SrFeHf2N4 (space group Cmcm) by DFT-r2SCAN => states at Fermi level with spin-orbit coupling 0.23 per eV per atom
TiTa2NbC4 (space group P2/m) by DFT-r2SCAN => states at Fermi level with spin-orbit coupling 0.32 per eV per atom, cohesive energy with spin-orbit coupling 7.84 eV/atom
Cu3MgTe4 (space group P-43m) by DFT-r2SCAN => states at Fermi level with spin-orbit coupling 0.60 per eV per atom
Ta5NbC4 (space group C2/m) by DFT-r2SCAN => states at Fermi level with spin-orbit coupling 0.24 per eV per atom, cohesive energy with spin-orbit coupling 8.06 eV/atom